First-principles data

Formula & Symmetry & System & Functional & Remark & Result \\
\hline
Mo3Ba on amorphous ZrO2 & - & - & r²SCAN & a learned potential made the glass; this method failed a lab check: effective work function on HfO₂ & effective work function 3.611 eV \\
Na2ZnTiO4 & #5 & treated as non-magnetic & r²SCAN+U & - & crystal density 4.35 g/cc \\
C14H12Cl2N2O2Os & #15 & - & HSE06 & - & calculated band-gap energy 3.2 eV \\
NaBC & #194 & -1.5% biaxial strain parallel to (0001) & r²SCANh & - & calculated lowest direct bandgap 1.753 eV \\
CaLaMnNbO6 & Pc & - & r²SCAN+U & - & main component Vzz of the EFG tensor at Ca -2.33 ×10²¹ V/m²; Ca quadrupolar asymmetry parameter ηQ 0.36; absolute value of eQV_zz/h at the calcium nucleus 2.30 MHz; highest pure quadrupole resonance frequency of calcium 0.485 MHz; main component Vzz of the EFG tensor at La -11.8 ×10²¹ V/m²; La quadrupolar asymmetry parameter ηQ 0.17 \\
TaS3 & P21/m & - & r²SCAN+rVV10 & - & calculated band gap energy Eg of the free-standing monolayer 0.00 eV \\
gallium(II) selenide & - & freestanding sheet, parallel-stacked bilayer with Se directly above non-interfacial Se & r²SCAN+D4 & - & electron affinity χ 3.8 eV \\
Zr3N2 & #71 & - & r²SCAN & - & density of states at the Fermi level 0.39 per eV per atom \\
BiMn3(BO3)4 & #5 & - & r²SCAN+U & - & number of electrons in occupied 6s states per Bi atom 1.9; Bi 6s-band center vs. VBM (occupied states) -8.74 eV; number of electrons in occupied 6p states per Bi atom 1.2; Bi 6p-band center vs. VBM (occupied states) -4.63 eV; number of electrons in occupied 3d states per Mn atom 4.9; Mn 3d-band center vs. VBM (occupied states) -3.73 eV \\
calcium peroxide & #15 & - & HSE06 & - & calculated band-gap energy 5.3 eV \\
MgCdSSe & #156 & - & r²SCAN & - & calculated band-gap energy 1.8 eV \\
Sc3RuGa2Al3 & #189 & - & HSE12s+SOC & - & mean density of states in a window of roughly ±0.2 eV centred on EF 0.383 states/eV per atom \\
CaScIrO6 & #163 & - & HSE06 & - & calculated direct gap Eg^dir 0.39 eV \\
Sr3Ga4O9 & P-1 & - & derived from HSE06, and from the Bethe-Salpeter equation (on r²SCAN's bands, from G0W0's gap), with any spin-orbit correction & - & first bright exciton energy with spin-orbit correction 5.05 eV \\
Sr2AcTaO6 & #14 & - & r²SCAN & - & mean Sr Bader volume 17.0 Å3; mean Ac Bader volume 21.3 Å3; mean Ta Bader volume 9.1 Å3; mean O Bader volume 15.2 Å3 \\
Hg2P2Se6 & C2/c & O on Se's site, site 8f at 0.21 0.11 0.16 & r²SCAN+rVV10 with HSE06 band edges & - & (0/2−) defect level above the top of the valence band 1.73 eV; (0/2−) defect level below the bottom of the conduction band 0.16 eV \\
Al2BiP & #122 & absolute temperature 300 K & r²SCAN+rVV10 & - & third-order force as a percentage of the second-order force for classical thermal displacements 17; percentage of the inverse lifetime of heat-carrying phonons due to four-phonon collisions 10; off-diagonal contribution to lattice thermal conductivity in percent 0.00 \\
copper(II) hexafluorotitanate & #139 & - & r²SCAN+U & - & maximum spin moment within an atomic sphere 0.84 Bohr magnetons \\
RuSi2(110) surface & #64 & - & r²SCAN+rVV10 & - & vacuum work function 5.0 eV \\
Ca2SiS4 & Pnma & - & r²SCAN & - & Bader partial charge averaged over Ca sites 1.55 e; Bader partial charge averaged over Si sites 2.71 e; Bader partial charge averaged over S sites -1.45 e \\
Ta5Mo & P-3m1 & - & PBEsol+DMFT & - & largest screened d-shell local moment in the paramagnetic phase 0.116 Bohr magnetons; maximum instantaneous local moment of a d shell 1.734 Bohr magnetons; effective mass enhancement 1.012 \\
Ag2InGaTe4 & #121 & hole-type charge carriers & HSE06 + spin-orbit coupling & - & peak τ-scaled power factor σS²/τ at 300 K 4.8 ×10¹⁰ W/(m K² s); peak τ-scaled power factor σS²/τ at 600 K 18 ×10¹⁰ W/(m K² s); peak τ-scaled power factor σS²/τ at 900 K 37 ×10¹⁰ W/(m K² s) \\
GaSb(111)A (F-43m)/Bi2Te2Se(0001) (R-3m) junction & - & - & r²SCAN+rVV10 & - & work of separation per unit area 0.42 J/m^2; minimum distance across the interface d_min 2.95 angstrom \\
dysprosium aluminate perovskite & - & - & PBEsol+SOC & - & net magnetization 1.0 μB/atom \\
Cd7ZnTe8 & F-43m & Ni on Zn's site, in the growth that favours it most & r²SCAN+rVV10 with HSE06 band edges & - & defect formation energy with EF halfway between the VBM and CBM 0.74 eV \\
UPu6O12 & #148 & - & r²SCAN+U & - & net magnetization 1.6 μB/atom \\
Ti2NiPdAu2Al2 & #115 & - & r²SCAN & - & real part of the dielectric function at 633 nm 5.5; absorptive part ε2 of the complex permittivity for 633 nm light 13 \\
amorphous 46.6In2O3–36.6MgO–6.1Ga2O3–10.7WO3 (mol%) & - & - & r²SCAN with HSE06's shift & a learned potential made the glass & calculated Tauc optical gap 3.011 eV; refractive index at a wavelength of 633 nm 2.047 \\
ZnMnTe2 & P-4m2 & - & r²SCAN+rVV10 & - & phonon cutoff frequency 221 cm⁻¹; maximum longitudinal phonon frequency at the Gamma point 221 cm⁻¹; average phonon frequency 128 cm⁻¹; Debye temperature from the mean phonon frequency 245 K; largest phonon DOS gap 26 cm⁻¹; zero-point energy 23.8 meV atom⁻¹ \\
Mg6SeS5 & #12 & hole-type charge carriers & HSE06 + spin-orbit coupling & - & Seebeck coefficient α for a doping density of 1e+18/cm³ at 300 K 593 uV/K; Seebeck coefficient α for a doping density of 1e+19/cm³ at 300 K 398 uV/K; Seebeck coefficient α for a doping density of 1e+20/cm³ at 300 K 217 uV/K; Seebeck coefficient α for a doping density of 1e+21/cm³ at 300 K 87 uV/K \\
Ni5Zn2Sn & #139 & - & r²SCAN & - & resistivity × MFP, worst axis 12.7 ×10⁻¹⁶ Ω m² \\
amorphous 80ZnO–20SiO2 (mol%) & - & - & r²SCAN+rVV10 & a learned potential made the glass; this method failed its lab check; its conductivities tend to be low & thermal conductivity at 600 K from Allen-Feldman theory 0.776 W m⁻¹ K⁻¹ \\